DFT results

Sn (space group P43212) was studied in MACE-MPA-0 (machine-learned potential), where its unit cell volume (12 atoms) equals 381.3 Å³.
Within DFT (PBEsol), ThInPo (space group I4/mmm) is found to have a unit cell volume (Z = 4) of 358.1 Å³ and a volume per atom of 29.84 Å³.
Ni2BaP8 (space group Fm-3m) was studied in DFT (r2SCAN), where its cell volume (44 atoms) equals 845.2 Å³.
NiO2 (space group R-3m) was studied in r²SCAN+U, where its unit cell volume (hexagonal axes, 9 atoms) equals 92.43 Å³.
Within DFT (r2SCAN), scandium(III) sulfide (Sc2S3) (space group P63/m) is found to have a unit cell volume (Z = 6) of 729.0 Å³.
Rb2LuScS4 (space group P2/m) was studied in mBEEF, where its unit cell volume (Z = 1) equals 205.6 Å³ and its volume per atom equals 25.71 Å³.
Within DFT (r2SCAN), GaPt2La (space group Pnma) is found to have a unit cell volume (Z = 4) of 333.0 Å³ and a volume per atom of 20.81 Å³.
Within MACE-MPA-0 (machine-learned potential), Mg7S5SeTe (space group R3m) is found to have a cell volume (hexagonal axes, Z = 3) of 810.3 Å³ and a volume per atom of 19.29 Å³.
Within PET-OMAD-S (machine-learned potential), HfGeW2Si2 (space group Amm2) is found to have a unit cell volume of 183.7 Å³ and a number of atoms in the cell of 12.
KCaP3O9 (space group P-6c2) was studied in DFT (r2SCAN), where its cell volume V (Z = 2) equals 419.2 Å³.
Within DFT-LDA, germanium disulfide (GeS2) (space group P6222) is found to have a unit cell volume of 246.9 Å³ and a number of formula units Z of 3.
Al2SbCl (space group P-6m2) was studied in DFT-LDA, where its cell volume V equals 183.3 Å³ and its number of atoms in the cell equals 8.
silver hydride (AgH) (space group P63/mmc) was studied in WC, where its unit-cell volume (Z = 2) equals 39.45 Å³.
PbCa2SrSe4 (space group P2/m) was studied in r²SCAN-L, where its conventional cell volume (Z = 1) equals 224.5 Å³ and its volume per atom equals 28.07 Å³.
Within DFT (r2SCAN), Ga6BAs7 (space group R3m) is found to have a cell volume V (hexagonal axes) of 902.0 Å³ and a number of atoms in the cell of 42.
Within r²SCAN+rVV10, KNaAu2O4 (space group P-1) is found to have a cell volume (8 atoms) of 115.4 Å³.
Within DFT (PBEsol), MnAs2O6 (space group P-31m) is found to have a unit cell volume of 94.26 Å³, a number of formula units Z of 1 and a volume per atom of 10.47 Å³.
Within AM05, Cu3Ni (space group P4/mmm) is found to have a unit cell volume (Z = 1) of 43.75 Å³ and a volume per atom of 10.94 Å³.
IrHfSb (space group P42/mmc) was studied in DFT (PBEsol), where its unit cell volume equals 126.3 Å³ and its number of formula units Z equals 2.
Y6C3S2 (space group C2/m) was studied in DFT (r2SCAN), where its cell volume V equals 448.4 Å³ and its number of atoms in the cell equals 22.
Within DFT (PBEsol), AlPdCuZr (space group F-43m) is found to have a conventional cell volume (16 atoms) of 248.7 Å³.
Al3TaZr5C3 (space group Cm) was studied in DFT (r2SCAN), where its unit cell volume (24 atoms) equals 401.7 Å³.
Within DFT (PBEsol), Sn3Hf5B4N4 (space group Cm) is found to have a unit cell volume (Z = 2) of 451.1 Å³.
GaAlN2 (space group R-3m) was studied in PET-MAD-S 1.6+D3(BJ) (machine-learned potential), where its unit cell volume (hexagonal axes) equals 104.2 Å³, its number of atoms in the cell equals 12 and its volume per atom equals 8.687 Å³.
Within DFT (r2SCAN), Sr4Pt2AuZn (space group P-6m2) is found to have a volume of the conventional unit cell (8 atoms) of 275.6 Å³.
Within rVV10, GeInSbS4 (space group R3m) is found to have a cell volume V (hexagonal axes) of 493.9 Å³ and a number of atoms in the cell of 21.
Within rVV10, NiRu3Zr2 (space group R-3m) is found to have a cell volume V (hexagonal axes) of 293.2 Å³ and a number of atoms in the cell of 18.
Sn2In4Au3 (space group P3m1) was studied in PET-OMat-S (machine-learned potential), where its unit-cell volume (9 atoms) equals 227.3 Å³.
Sn2Ge3Se2Te3 (space group R3m) was studied in r²SCAN+rVV10, where its cell volume (hexagonal axes) equals 817.3 Å³ and its number of formula units Z equals 3.
double perovskite MgPb2TeO6 (space group R-3) was studied in r²SCANh, where its volume of the conventional unit cell (hexagonal axes, 30 atoms) equals 379.5 Å³.
MoTiN2 (space group P-6m2) was studied in DFT (PBE), where its unit cell volume (Z = 1) equals 39.77 Å³ and its volume per atom equals 9.942 Å³.
AlZr3C2 MAX phase was studied in DFT (r2SCAN), where its unit cell volume equals 192.1 Å³, its number of atoms in the cell equals 12 and its volume per atom equals 16.01 Å³.